When PbLa3Sb4Se4S8 (001) (space group Pm, no. 6) is calculated with r2SCAN (remark: on the Pb side of (001), O next to La and Pb, H to S), the barrier to splitting adsorbed H2O in r2SCAN is 1.10 eV, the barrier to splitting gaseous H2O in r2SCAN is 0.49 eV, the energy of H2O's fragments side by side in r2SCAN is 0.10 eV and the transition-state energy for splitting H2O in r2SCAN is 0.49 eV.